We ran DFT-HSE06 on Pd12PtCuV2 (I4/mmm, No. 139) and found that its cell volume (Z = 2) is 461.7 Å³.

When Mg7HgS2Te6 (Pm) is calculated with PET-OMat-S (machine-learned potential), the cell volume is 507.2 Å³ and the number of atoms in the cell is 16.

We ran DFT-r2SCAN on Cs2CrSe2 (Ibam) and found that its cell volume (20 atoms) is 733.4 Å³.

We ran DFT-r2SCAN on BiHfCa2O6 (C2/m, No. 12) and found that its cell volume (Z = 2) is 276.4 Å³.